[r2SCAN+rVV10 shifted to the HSE06 gap] ZnCd3Se4 in P-43m, no. 215: direct absorption at 589 nm = 4.8 per μm, efficiency of an ideal solar cell 0.5 μm thick by direct absorption = 27.7 %
[HSE06 + spin-orbit coupling] TiHf2Sr3O9 in P-3m1, no. 164, holes: highest power factor over relaxation time (300 K) = 32 ×10¹⁰ W/(m K² s), highest power factor over relaxation time (600 K) = 61 ×10¹⁰ W/(m K² s), highest power factor over relaxation time (900 K) = 79 ×10¹⁰ W/(m K² s)
[r2SCAN] Sc8SiSe4S3 in R-3m, no. 166: resistivity times mean free path along worst axis = 28.7 ×10⁻¹⁶ Ω m²
[r2SCAN+rVV10] Bi2HfCa in R3m, no. 160: states at the Fermi level per eV per atom of its element (Ca 3d) = 0.16, states at the Fermi level per eV per atom of its element (Hf 5d) = 0.47, states at the Fermi level per eV per atom of its element (Bi 6s) = 0.002, states at the Fermi level per eV per atom of its element (Bi 6p) = 0.15